Computed values

Ti3PtAl2N (Fd-3m, No. 227) / r²SCAN / free-carrier plasma frequency 1.84 eV / square root of the mean-square Fermi velocity 2.20 ×10⁵ m/s / product of resistivity and mean free path 33.4 ×10⁻¹⁶ Ω m²
NbRuSi (P4/nmm) / HSE / lowest ω_opt(Γ) (< 0 if imaginary) 142.4 cm⁻¹
ScCoB4 (Pbam, No. 55) / r²SCAN (remark: without LO-TO splitting) / highest phonon wavenumber at q = 0 (without LO–TO splitting) 997 cm⁻¹
MgZr2TiC (P4/mmm, No. 123) / r²SCAN / bulk resistivity times mean free path along the axis where the product is largest 59.7 ×10⁻¹⁶ Ω m²
beta-Al2TiO5, +2.4% biaxial strain in the (001) plane / HSE / calculated minimum direct band gap 4.829 eV
quadruple perovskite PrCu3Ru4O12 / r²SCAN (remark: 4f levels left out) / calculated band gap in the semiconducting spin channel 0.56 eV
Ho3GeSe2(1 0 3) slab (Immm, No. 71) / r2SCAN+rVV10 / surface energy γ 0.90 J m-2
BiBO3 (P21/c, No. 14) / r2SCAN + SOC / r2SCAN band gap with spin-orbit coupling 3.23 eV